{"formula": "W2Zr3C5", "sg": "R-3m", "xc": "DFT (PBEsol)", "unit cell volume (hexagonal axes, 30 atoms) [Å³]": 349.0, "volume per atom [Å³]": 11.63}
{"formula": "Mo₅Re", "sg": "P2₁/m", "xc": "r2SCAN meta-GGA", "unit cell volume [Å³]": 185.9, "number of formula units Z": 2}
{"formula": "HfNBr", "sg": "Pmmn", "xc": "HSE06 hybrid DFT", "unit-cell volume [Å³]": 140.2, "number of atoms in the cell": 6}
{"formula": "PbSi₂C₂Sn", "sg": "Imm2", "xc": "DFT (PBE)", "volume of the unit cell [Å³]": 214.2, "number of atoms in the cell": 12}
{"formula": "ScAg₄", "sg": "I4/m", "xc": "r2SCAN meta-GGA", "unit cell volume [Å³]": 177.5, "number of formula units Z": 2, "volume per atom [Å³]": 17.75}
{"formula": "Zn₆Ag₂B", "sg": "Fm3̄m", "xc": "r2SCAN meta-GGA", "conventional cell volume [Å³]": 523.4, "number of atoms in the cell": 36, "volume per atom [Å³]": 14.54}
{"formula": "r-BN", "sg": "R3m", "xc": "GFN1-xTB (tight binding)", "unit-cell volume (hexagonal axes, Z = 3) [Å³]": 55.46}
{"formula": "CrCo", "sg": "P-6m2", "xc": "DFT (PBEsol)", "unit cell volume [Å³]": 21.10, "number of atoms in the cell": 2, "volume per atom [Å³]": 10.55}